[r²SCAN with HSE06 band edges] Cu3GaAl2Se6 (C2), Tb on Cu's site, site 2a at 0 0 0, in the growth that favours it most (remark: further charges may be stable): formation energy with Fermi level in mid gap = 2.77 eV
[r²SCAN with HSE06 band edges] SiO₂ (silicon dioxide) (I-42d), boron dopant on a silicon site, at the chemical potential limit most favorable to the defect (remark: further charges may be stable): formation energy with Fermi level in mid gap = 1.07 eV
[r²SCAN with HSE06 band edges] CaO₂₁P₆Ta₂ (C2/m), chlorine dopant on an oxygen site, most favourable growth environment for this defect, position 4i, (x, y, z) = (0.28, 0, 0.46) (remark: further charges may be stable): formation energy with Fermi level in mid gap = -0.88 eV
[r²SCAN with HSE06 band edges] Ba₃O₆PtZn (R-3c), zinc vacancy, at the chemical potential limit most favorable to the defect (remark: further charges may be stable): formation energy with Fermi level in mid gap = -0.07 eV